LDA predicts that Al2TeSe (C2) has a formation energy per atom of -0.4 eV atom⁻¹.

SOGGA predicts that Sr₂BiF₂ (I4/mmm) (remark: doubtful: it includes the strain energy of another functional's geometry) has a formation energy per atom of -2.7 eV atom⁻¹.

r²SCAN gives FeIr (I41/amd) a formation energy per atom of -0.1 eV atom⁻¹.

revPBE predicts that cubic Cs₂AgBiCl₆ has a formation energy per atom of -1.3 eV atom⁻¹.

r²SCAN gives Li₂CaP₂O₇ (R32) a formation energy per atom of -2.7 eV atom⁻¹.

r²SCAN+U predicts that Cu₂Ge(PO₄)₂(OH)₂·4H₂O (P2₁/c) has a formation energy per atom of -1.5 eV atom⁻¹.

r²SCAN predicts that YZnF₆ (Fm3̄m) has a formation energy per atom of -3.1 eV atom⁻¹.

r²SCAN predicts that NZP-type RbTi₂(PO₄)₃ has a formation energy per atom of -2.8 eV atom⁻¹.

r²SCAN gives La₃Au₃Bi₄ (I4̄3d) a formation energy per atom of -0.9 eV atom⁻¹.

r²SCAN gives Mg₂Ga₄Ge (I4/mmm) a formation energy per atom of -0.1 eV atom⁻¹.

GGA-PBEsol predicts that SrPd (Cmcm) has a formation energy per atom of -0.5 eV atom⁻¹.

r²SCAN gives Hf2GeN (P63/mmc) a formation energy per atom of -1.2 eV atom⁻¹.

r²SCAN predicts that Ca₃La₃Au₄ (Amm2) has a formation energy per atom of -0.7 eV atom⁻¹.

rMS-RPBEl predicts that Zr5BSn3 (P63/mcm) (remark: doubtful: it includes the strain energy of another functional's geometry) has a formation energy per atom of -0.8 eV atom⁻¹.

optB88-vdW predicts that BaZnSn (C2/m) (remark: doubtful: it includes the strain energy of another functional's geometry) has a formation energy per atom of -0.5 eV atom⁻¹.

r²SCAN gives MgPd₆Sb₂ (C2/m) a formation energy per atom of -0.5 eV atom⁻¹.